| Formula | Symmetry | Theory | Electron band mass [m₀] |
|---|---|---|---|
| C7H13CoN6 | P2_1/m | r2SCAN+rVV10 | 7.50 |
| Cs2PdPo2 | Immm | r2SCAN+rVV10 | 0.57 |
| BeCd2O3 (beryllium cadmium oxide) | Imm2 | GGA-PBEsol | 0.14 |
| FrGdCdSe3 (francium gadolinium cadmium selenide) | Cmcm | r2SCAN+rVV10 | 29.00 |
| RhPTe | Pbca | r²SCAN | 1.10 |
| C14H12Cl3N5Os | C2/c | r2SCAN+rVV10 | 2.80 |
| C6H8CdClO3P | C2/c | r2SCAN+rVV10 | 2.00 |
| C13H10O4S2 | P2_1/m | r2SCAN+rVV10 | 3.00 |